When Al₂Ni₂O₆Sr (No. 140) is calculated with PBE+U, the conventional cell volume is 629.6 Å³ and the number of atoms in the cell is 44. When AlInTe₂ (No. 140) is calculated with r2SCAN+rVV10, the cell volume is 484.6 Å³, the number of formula units Z is 4 and the volume per atom is 30.29 Å³. When MnN (No. 139) is calculated with PBEsol, the unit cell volume is 34.00 Å³ and the number of atoms in the cell is 4. When Nb2ZrTiS4Se4 (C2/m) is calculated with rVV10, the unit cell volume (24 atoms) is 529.4 Å³ and the volume per atom is 22.06 Å³. We ran PBEsol on W4Ni9 (R-3m) and found that its unit-cell volume (hexagonal axes, 39 atoms) is 460.5 Å³. When chalcopyrite As₂GeZn (No. 122) is calculated with HSE06, the unit cell volume (Z = 4) is 364.5 Å³ and the volume per atom is 22.78 Å³. When Ba2CePtO6 (Fm-3m) is calculated with r2SCAN, the unit cell volume is 600.4 Å³ and the number of atoms in the cell is 40. When CuO₂Sr (No. 131) is calculated with r2SCAN+U, the conventional cell volume (Z = 2) is 109.0 Å³. We ran PBE+D3(BJ) on rock-salt BaTe and found that its volume of the conventional unit cell (Z = 4) is 339.9 Å³. We ran r2SCAN on CsIrO₃ (No. 194) and found that its unit cell volume (10 atoms) is 181.6 Å³. When FeGe (No. 221) is calculated with PBEsol, the volume of the conventional unit cell is 23.24 Å³ and the number of formula units Z is 1. When PtRh₃ (No. 139) is calculated with r2SCAN, the conventional cell volume is 113.2 Å³ and the number of atoms in the cell is 8. When CGeSi₁₀ (No. 8) is calculated with r2SCAN, the unit cell volume is 443.8 Å³, the number of formula units Z is 2 and the volume per atom is 18.49 Å³. We ran SevenNet-l3i5 (machine-learned potential) on SrZrO3 (Imma) and found that its unit-cell volume (Z = 4) is 287.8 Å³ and its volume per atom is 14.39 Å³. We ran PBE+D3(BJ) on SnGeSi2O8 (C2) and found that its unit cell volume is 331.4 Å³ and its number of formula units Z is 2. We ran PBEsol on Ga4SbP3 (P-43m) and found that its unit cell volume is 176.2 Å³ and its number of atoms in the cell is 8. We ran LDA on InN₂Sc (No. 51) and found that its cell volume V (8 atoms) is 109.5 Å³. We ran r2SCAN on AlGaHgSe₂Te₂ (No. 5) and found that its volume of the conventional unit cell (Z = 2) is 414.3 Å³. When LiMoS₂ (No. 2) is calculated with r2SCAN+rVV10, the unit cell volume is 243.7 Å³ and the number of formula units Z is 4. We ran r2SCAN on LaO₆Sr₂Ta (No. 14) and found that its conventional cell volume (20 atoms) is 301.2 Å³. We ran PBEsol on B₄PuRu (No. 65) (remark: not the ground state) and found that its unit cell volume (24 atoms) is 238.0 Å³ and its volume per atom is 9.915 Å³. When gamma-Bi₂O₆W is calculated with r2SCAN, the unit-cell volume (36 atoms) is 499.3 Å³. When Hf4MgN2Te (P-6m2) is calculated with SevenNet-0 (machine-learned potential), the unit cell volume is 137.7 Å³, the number of atoms in the cell is 8 and the volume per atom is 17.21 Å³. When Ta2FeCo3Al2 (Pn-3m) is calculated with r2SCAN, the volume of the conventional unit cell is 207.5 Å³, the number of atoms in the cell is 16 and the volume per atom is 12.97 Å³. We ran PBEsol on AlZr₂ (No. 140) and found that its volume of the unit cell (Z = 4) is 244.5 Å³. We ran r2SCAN on BIn₄ (No. 12) and found that its unit cell volume (Z = 12) is 1343 Å³. When GaMg₂Rh₂ (No. 127) is calculated with r2SCAN, the cell volume (10 atoms) is 163.7 Å³. When HgO₃Si (No. 62) is calculated with r2SCAN, the cell volume V is 306.8 Å³, the number of formula units Z is 4 and the volume per atom is 15.34 Å³. When CSrTi (No. 11) is calculated with r2SCAN, the cell volume V is 1214 Å³ and the number of atoms in the cell is 48. When BiSbTe₄ (No. 12) is calculated with PET-MAD-S 1.6 (machine-learned potential), the unit-cell volume (Z = 2) is 401.2 Å³. We ran PET-OMAD-S (machine-learned potential) on In₂MgTe₄ (No. 87) and found that its conventional cell volume (Z = 2) is 469.5 Å³. We ran HSE06 on cubic NiO₄Rh₂ and found that its unit cell volume is 610.4 Å³ and its number of atoms in the cell is 56.